Simulation summary

the gadolinium bismuth oxide Gd3BiO7 (No. 2) was studied in DFT-r2SCAN, where its Curie–Weiss θ equals -18 K.
Within DFT-r2SCAN, a (001) slab of pavonite (AgBi3S5) (a half-occupied layer of Ag termination above S, from the bulk band edges) is found to have a valence band maximum below the vacuum level of 4.94 eV.
Within r2SCAN+rVV10, C12H12Cl2CoN2 (No. 2) is found to have a ΔEf of -0.15 eV/atom.
Within DFT-r2SCAN, the strontium thorium vanadium oxide SrThV2O8 (No. 119) is found to have a conduction-band density-of-states effective mass of 1.3 m0, a conduction band effective density of states Nc at 300 K of 3.9e+19 cm^-3, an energy difference between the first and second conduction bands of 0.49 eV, a hole eff. mass of 3.7 m0, a density of states effective mass of holes of 8.8 m0 and a valence-band effective DOS at 300 K of 6.6e+20 cm^-3.
ruthenium monosilicide (RuSi) (No. 225) was studied in rSCAN (remark: doubtful), where its average Fermi velocity equals 3.710 10⁵ m/s.
Na2BaSi2O6 (No. 4) was studied in DFT-r2SCAN, where its highest longitudinal-optic (LO) polar mode frequency equals 1100 cm⁻¹.
Within r2SCAN+rVV10, grumiplucite (Bi2HgS4) is found to have a √⟨u_a²⟩ of Bi at 298 K of 0.122 angstrom, a r.m.s. amplitude of vibration of bismuth parallel to the b axis at 298 K of 0.112 angstrom, a root-mean-square displacement of bismuth along the c axis at 298 K of 0.116 angstrom, a √⟨u_a²⟩ of Hg at 298 K of 0.134 angstrom, a r.m.s. amplitude of vibration of mercury parallel to the b axis at 298 K of 0.146 angstrom and a root-mean-square displacement of mercury along the c axis at 298 K of 0.131 angstrom.
Sc4SiSe3 (I4/mmm) was studied in DFT-r2SCAN (remark: metallic, and in good metals electrons carry most of the heat), where its electronic thermal conductivity at 300 K from the Wiedemann–Franz law (PBEsol) equals 33 W/(m K), its bulk-to-shear modulus ratio equals 1.52, its vl equals 5.94 km s⁻¹, its transverse sound velocity equals 3.52 km s⁻¹, its mean sound velocity vm equals 3.90 km s⁻¹, its Debye temperature equals 424 K and its lower limit of lattice thermal conductivity equals 0.97 W/(m K).
the yttrium platinum germanide YPt2Ge2 (No. 129) was studied in r2SCAN+SOC (remark: doubtful: it includes the strain energy of another functional's geometry), where its ΔEf equals -0.92 eV/atom.
Ba3CeMgS6 (R-3c) was studied in r2SCAN+SOC, where its hole-band spin splitting equals 0.00 meV, its coefficient α of the SOC-induced valence-band spin splitting equals 0.00 eV Å, its conduction-band spin splitting equals 0.00 meV and its linear spin-splitting coefficient of the conduction band equals 0.00 eV Å.
P-type transport in wurtzite cadmium selenide was studied in HSE06+SOC, where its peak τ-scaled power factor σS²/τ at 300 K equals 5.8 ×10¹⁰ W/(m K² s), its peak τ-scaled power factor σS²/τ at 600 K equals 16 ×10¹⁰ W/(m K² s) and its peak τ-scaled power factor σS²/τ at 900 K equals 35 ×10¹⁰ W/(m K² s).
intermetallic Pd12Ag3Al (No. 123) was studied in DFT-r2SCAN, where its 4d orbital population per Pd atom (occupied states) equals 9.4, its occupied Pd 4d band center relative to the Fermi level equals -2.43 eV, its 4d orbital population per Ag atom (occupied states) equals 9.8, its occupied Ag 4d band center relative to the Fermi level equals -4.33 eV, its 3p orbital population per Al atom (occupied states) equals 1.9 and its occupied Al 3p band center relative to the Fermi level equals -3.98 eV.